Computed values

[DFT-r2SCAN] NbMnAs in Pnma: plasma frequency = 2.45 eV, rms Fermi velocity = 2.80 ×10⁵ m/s, resistivity times mean free path = 24.5 ×10⁻¹⁶ Ω m², lowest plasma frequency = 2.24 eV, highest plasma frequency = 2.71 eV, resistivity times mean free path along best axis = 19.9 ×10⁻¹⁶ Ω m²
[DFT-r2SCAN] Ni4Al3Ge in R3: plasma frequency = 4.09 eV, rms Fermi velocity = 5.69 ×10⁵ m/s, resistivity times mean free path = 17.3 ×10⁻¹⁶ Ω m², lowest plasma frequency = 4.02 eV, highest plasma frequency = 4.23 eV, resistivity times mean free path along best axis = 16.0 ×10⁻¹⁶ Ω m²
[DFT-r2SCAN] tetragonal La₂CoNi₃Si₄ in P4̄m2, tetragonal: plasma frequency = 4.16 eV, rms Fermi velocity = 4.42 ×10⁵ m/s, resistivity times mean free path = 13.6 ×10⁻¹⁶ Ω m², lowest plasma frequency = 4.01 eV, highest plasma frequency = 4.45 eV, resistivity times mean free path along best axis = 13.4 ×10⁻¹⁶ Ω m²
[DFT-r2SCAN] Ti6AlAs2 in P-62m: plasma frequency = 2.09 eV, rms Fermi velocity = 2.80 ×10⁵ m/s, resistivity times mean free path = 31.9 ×10⁻¹⁶ Ω m², lowest plasma frequency = 1.58 eV, highest plasma frequency = 2.86 eV, resistivity times mean free path along best axis = 17.3 ×10⁻¹⁶ Ω m²
[DFT-r2SCAN] Co3Al2Si in P4/mmm: plasma frequency = 4.73 eV, rms Fermi velocity = 5.25 ×10⁵ m/s, resistivity times mean free path = 12.8 ×10⁻¹⁶ Ω m², lowest plasma frequency = 4.30 eV, highest plasma frequency = 4.94 eV, resistivity times mean free path along best axis = 11.4 ×10⁻¹⁶ Ω m²
[DFT-r2SCAN] trigonal Np₂N in P3̄m1, trigonal: plasma frequency = 2.70 eV, rms Fermi velocity = 1.96 ×10⁵ m/s, resistivity times mean free path = 14.1 ×10⁻¹⁶ Ω m², lowest plasma frequency = 2.36 eV, highest plasma frequency = 2.86 eV, resistivity times mean free path along best axis = 13.2 ×10⁻¹⁶ Ω m²
[DFT-r2SCAN] NiRh2Ir9 in P4/mmm: plasma frequency = 6.91 eV, rms Fermi velocity = 4.97 ×10⁵ m/s, resistivity times mean free path = 5.65 ×10⁻¹⁶ Ω m², lowest plasma frequency = 6.08 eV, highest plasma frequency = 7.28 eV, resistivity times mean free path along best axis = 5.11 ×10⁻¹⁶ Ω m²
[DFT-r2SCAN] tetragonal NdCr₂Si₂ in I4/mmm, tetragonal: plasma frequency = 3.03 eV, rms Fermi velocity = 3.76 ×10⁵ m/s, resistivity times mean free path = 21.8 ×10⁻¹⁶ Ω m², lowest plasma frequency = 2.60 eV, highest plasma frequency = 3.22 eV, resistivity times mean free path along best axis = 20.0 ×10⁻¹⁶ Ω m²
[DFT-r2SCAN] Ca5Y3S8 in R-3m: plasma frequency = 4.07 eV, rms Fermi velocity = 6.87 ×10⁵ m/s, resistivity times mean free path = 21.5 ×10⁻¹⁶ Ω m², lowest plasma frequency = 3.69 eV, highest plasma frequency = 4.24 eV, resistivity times mean free path along best axis = 20.4 ×10⁻¹⁶ Ω m²
[DFT-r2SCAN] Ta3NbGa2C2 in P3m1: plasma frequency = 4.81 eV, rms Fermi velocity = 5.77 ×10⁵ m/s, resistivity times mean free path = 13.5 ×10⁻¹⁶ Ω m², lowest plasma frequency = 2.74 eV, highest plasma frequency = 5.56 eV, resistivity times mean free path along best axis = 10.4 ×10⁻¹⁶ Ω m²
[DFT-r2SCAN] tetragonal YAgGa₃ in I4̄m2, tetragonal: plasma frequency = 4.35 eV, rms Fermi velocity = 8.50 ×10⁵ m/s, resistivity times mean free path = 23.2 ×10⁻¹⁶ Ω m², lowest plasma frequency = 3.34 eV, highest plasma frequency = 4.77 eV, resistivity times mean free path along best axis = 20.4 ×10⁻¹⁶ Ω m²
[DFT-r2SCAN] orthorhombic Y₃Mg₂Au₄ in Amm2, orthorhombic: plasma frequency = 4.10 eV, rms Fermi velocity = 4.75 ×10⁵ m/s, resistivity times mean free path = 15.4 ×10⁻¹⁶ Ω m², lowest plasma frequency = 3.54 eV, highest plasma frequency = 4.70 eV, resistivity times mean free path along best axis = 10.2 ×10⁻¹⁶ Ω m²
[DFT-r2SCAN] tetragonal Ba₂RhAgGa in P4/nmm, tetragonal: plasma frequency = 2.30 eV, rms Fermi velocity = 3.60 ×10⁵ m/s, resistivity times mean free path = 35.4 ×10⁻¹⁶ Ω m², lowest plasma frequency = 1.60 eV, highest plasma frequency = 2.58 eV, resistivity times mean free path along best axis = 28.8 ×10⁻¹⁶ Ω m²
[DFT-r2SCAN] V2W3Mo2 in C2/m: plasma frequency = 6.40 eV, rms Fermi velocity = 7.25 ×10⁵ m/s, resistivity times mean free path = 9.25 ×10⁻¹⁶ Ω m², lowest plasma frequency = 5.92 eV, highest plasma frequency = 6.74 eV, resistivity times mean free path along best axis = 8.73 ×10⁻¹⁶ Ω m²
[DFT-r2SCAN] BaAg in Cmcm: plasma frequency = 3.71 eV, rms Fermi velocity = 5.04 ×10⁵ m/s, resistivity times mean free path = 18.9 ×10⁻¹⁶ Ω m², lowest plasma frequency = 2.94 eV, highest plasma frequency = 4.44 eV, resistivity times mean free path along best axis = 13.6 ×10⁻¹⁶ Ω m²
[DFT-r2SCAN] orthorhombic Ni₃Pt₃Ga₂ in Pmmm, orthorhombic: plasma frequency = 3.81 eV, rms Fermi velocity = 4.06 ×10⁵ m/s, resistivity times mean free path = 14.9 ×10⁻¹⁶ Ω m², lowest plasma frequency = 3.61 eV, highest plasma frequency = 4.08 eV, resistivity times mean free path along best axis = 13.9 ×10⁻¹⁶ Ω m²
[DFT-r2SCAN] tetragonal Hf₂Ni₂Ir₄B in I4/mmm, tetragonal: plasma frequency = 2.81 eV, rms Fermi velocity = 3.23 ×10⁵ m/s, resistivity times mean free path = 21.3 ×10⁻¹⁶ Ω m², lowest plasma frequency = 2.11 eV, highest plasma frequency = 3.10 eV, resistivity times mean free path along best axis = 18.2 ×10⁻¹⁶ Ω m²
[DFT-r2SCAN] YHfP2 in R-3m: plasma frequency = 5.24 eV, rms Fermi velocity = 7.82 ×10⁵ m/s, resistivity times mean free path = 14.7 ×10⁻¹⁶ Ω m², lowest plasma frequency = 5.15 eV, highest plasma frequency = 5.28 eV, resistivity times mean free path along best axis = 14.5 ×10⁻¹⁶ Ω m²
[DFT-r2SCAN] tetragonal La₂MnIr₄P₃ in P4̄m2, tetragonal: plasma frequency = 1.58 eV, rms Fermi velocity = 1.84 ×10⁵ m/s, resistivity times mean free path = 40.7 ×10⁻¹⁶ Ω m², lowest plasma frequency = 1.54 eV, highest plasma frequency = 1.60 eV, resistivity times mean free path along best axis = 40.6 ×10⁻¹⁶ Ω m²
[r2SCAN+rVV10] orthorhombic Ba₂Pd₂Bi₃ in Cmcm, orthorhombic: plasma frequency = 2.23 eV, rms Fermi velocity = 3.85 ×10⁵ m/s, resistivity times mean free path = 41.5 ×10⁻¹⁶ Ω m², lowest plasma frequency = 1.59 eV, highest plasma frequency = 2.74 eV, resistivity times mean free path along best axis = 28.1 ×10⁻¹⁶ Ω m²
[DFT-r2SCAN] Ta6NbCo6 in R-3m: plasma frequency = 2.65 eV, rms Fermi velocity = 2.02 ×10⁵ m/s, resistivity times mean free path = 15.2 ×10⁻¹⁶ Ω m², lowest plasma frequency = 2.30 eV, highest plasma frequency = 2.81 eV, resistivity times mean free path along best axis = 13.8 ×10⁻¹⁶ Ω m²
[DFT-r2SCAN] Hf4PdGa in I422: plasma frequency = 2.97 eV, rms Fermi velocity = 2.83 ×10⁵ m/s, resistivity times mean free path = 17.9 ×10⁻¹⁶ Ω m², lowest plasma frequency = 2.08 eV, highest plasma frequency = 4.22 eV, resistivity times mean free path along best axis = 10.3 ×10⁻¹⁶ Ω m²
[DFT-r2SCAN] hexagonal Y₃IrGa₃Sn₂ in P6̄2m, hexagonal: plasma frequency = 3.06 eV, rms Fermi velocity = 5.91 ×10⁵ m/s, resistivity times mean free path = 31.6 ×10⁻¹⁶ Ω m², lowest plasma frequency = 2.94 eV, highest plasma frequency = 3.30 eV, resistivity times mean free path along best axis = 24.3 ×10⁻¹⁶ Ω m²
[DFT-r2SCAN] LaPd7As2 in I4/mmm: plasma frequency = 3.77 eV, rms Fermi velocity = 4.87 ×10⁵ m/s, resistivity times mean free path = 18.3 ×10⁻¹⁶ Ω m², lowest plasma frequency = 3.12 eV, highest plasma frequency = 4.06 eV, resistivity times mean free path along best axis = 15.1 ×10⁻¹⁶ Ω m²